Q: What does r2SCAN meta-GGA give for Ti6Ni8Be15 [Fm-3m]?
A: The density is 5.00 g/cm³, the energy above competing phases is 7 meV/atom, the cohesive energy is 4.63 eV/atom and the states at Fermi level is 0.56 per eV per atom.

Q: What does r2SCAN+U give for Li2V(PO4)F2 [C2]?
A: The density is 3.34 g/cm³ and the energy above competing phases is 11 meV/atom.

Q: What does r2SCAN meta-GGA give for sulvanite Cu3VS4 [P-43m]?
A: The density is 3.95 g/cm³, the energy above competing phases is -122 meV/atom and the cohesive energy is 4.24 eV/atom.
In the lab, it shows a density of 4 g/cm³ (sulvanite).

Task: estimate the r2SCAN+rVV10 result for BaSn2S2 [P-3m1].
Answer: density 4.24 g/cm³, energy above competing phases 97 meV/atom, cohesive energy 4.19 eV/atom and states at Fermi level 0.02 per eV per atom

Q: What does r2SCAN+rVV10 give for CsTaN2Br6 [R3m]?
A: The density is 4.46 g/cm³ and the cohesive energy is 3.85 eV/atom.

Task: estimate the r2SCAN+U result for Li2Ni3RuO8 [C2/m].
Answer: density 5.01 g/cm³ and states at Fermi level 0.019 per eV per atom

Q: What does r2SCAN meta-GGA give for CsScSnO4 [C2/m]?
A: The density is 4.81 g/cm³, the energy above competing phases is 15 meV/atom and the cohesive energy is 5.28 eV/atom.

Q: What does r2SCAN meta-GGA give for scandium monocarbide [C2/m]?
A: The density is 3.61 g/cm³, the cohesive energy is 6.36 eV/atom and the states at Fermi level is 0.297 per eV per atom.
Experiment gives ScC (Fm-3m) a density of 3.59 g/cm³.

Q: What does r2SCAN meta-GGA give for YIr5 [P6/mmm]?
A: The density is 16.91 g/cm³, the energy above competing phases is 135 meV/atom, the cohesive energy is 6.92 eV/atom and the states at Fermi level is 1.20 per eV per atom.

Q: What does r2SCAN meta-GGA give for ReMnAl2 [P4mm]?
A: The density is 9.02 g/cm³, the energy above competing phases is 114 meV/atom, the cohesive energy is 4.72 eV/atom and the states at Fermi level is 0.22 per eV per atom.

Task: estimate the r2SCAN+rVV10 result for RaGa2Te4 [I422].
Answer: density 5.73 g/cm³, energy above competing phases 6 meV/atom and cohesive energy 3.44 eV/atom

Q: What does r2SCAN meta-GGA give for PaBO4 [I41/amd]?
A: The density is 7.73 g/cm³, the energy above competing phases is 12 meV/atom and the cohesive energy is 7.28 eV/atom.

Task: estimate the r2SCAN+D4 result for SiCH5Cl [Cmc21].
Answer: density 1.18 g/cm³ and energy above competing phases 27 meV/atom

Q: What does r2SCAN+rVV10 give for Cs2HfO3 [Cmcm]?
A: The density is 5.44 g/cm³, the energy above competing phases is 109 meV/atom and the cohesive energy is 5.45 eV/atom.

Task: estimate the r2SCAN meta-GGA result for CuTa(BO3)2 [R-3].
Answer: density 6.04 g/cm³ and cohesive energy 6.47 eV/atom

Q: What does DFT (PBE) give for CsSbF6 [Cmcm]?
A: The density is 2.20 g/cm³, the energy above competing phases is 17 meV/atom and the cohesive energy is 3.85 eV/atom.

Q: What does r2SCAN meta-GGA give for ErTl [Pm-3m]?
A: The density is 11.83 g/cm³, the energy above competing phases is 23 meV/atom and the states at Fermi level is 0.71 per eV per atom.

Task: estimate the r2SCAN+rVV10 result for Na2FeBr4 [Cmmm].
Answer: density 3.69 g/cm³, energy above competing phases 29 meV/atom and cohesive energy 3.17 eV/atom

Q: What does rev-vdW-DF2 give for TlIF [C2/m]?
A: The density is 6.11 g/cm³ and the energy above competing phases is 34 meV/atom.

Task: estimate the r2SCAN meta-GGA result for NiFeF5 [P-1].
Answer: density 4.37 g/cm³, energy above competing phases 34 meV/atom and cohesive energy 4.39 eV/atom

Task: estimate the r2SCAN+U result for Pt2CrO6 [C2/m].
Answer: density 9.17 g/cm³, energy above competing phases 44 meV/atom and states at Fermi level 0.44 per eV per atom

Task: estimate the r2SCAN meta-GGA result for Rb2AlH5 [P4/mmm].
Answer: density 2.43 g/cm³, energy above competing phases -6 meV/atom and cohesive energy 2.41 eV/atom

Q: What does r2SCAN meta-GGA give for ZrTaN3 [Pnma]?
A: The density is 9.83 g/cm³, the cohesive energy is 7.05 eV/atom and the states at Fermi level is 0.081 per eV per atom.

Q: What does r2SCAN meta-GGA give for KGeIO6 [P312]?
A: The density is 4.20 g/cm³, the energy above competing phases is 6 meV/atom and the cohesive energy is 3.71 eV/atom.

Task: estimate the r2SCAN meta-GGA result for URu3Si2 [P6/mmm].
Answer: density 10.36 g/cm³, energy above competing phases 103 meV/atom, cohesive energy 6.20 eV/atom and states at Fermi level 0.64 per eV per atom

Task: estimate the r2SCAN+rVV10 result for TiTcRuSb [F-43m].
Answer: density 10.01 g/cm³, cohesive energy 5.80 eV/atom and states at Fermi level 0.012 per eV per atom

Task: estimate the vdW-DF3-opt2 result for β-zirconium nitride bromide.
Answer: density 5.50 g/cm³ and energy above competing phases -180 meV/atom

Task: estimate the r2SCAN meta-GGA result for Sc2Ir6B [Fm-3m].
Answer: density 16.20 g/cm³, cohesive energy 7.16 eV/atom and states at Fermi level 0.39 per eV per atom

Q: What does r2SCAN+rVV10 give for LaBi2O4Br [P4/mmm]?
A: The density is 7.99 g/cm³, the energy above competing phases is -72 meV/atom and the cohesive energy is 4.95 eV/atom.

Q: What does DFT (PBE) give for lithium borocarbide [P-6m2]?
A: The density is 2.14 g/cm³, the energy above competing phases is 6 meV/atom, the cohesive energy is 5.62 eV/atom and the states at Fermi level is 0.00 per eV per atom.

Task: estimate the r2SCAN meta-GGA result for MgTl [R-3m].
Answer: density 7.82 g/cm³, energy above competing phases 6 meV/atom, cohesive energy 1.93 eV/atom and states at Fermi level 0.35 per eV per atom

Q: What does rev-vdW-DF2 give for IrI2F2 [Cmmm]?
A: The density is 7.89 g/cm³, the energy above competing phases is -44 meV/atom and the states at Fermi level is 0.29 per eV per atom.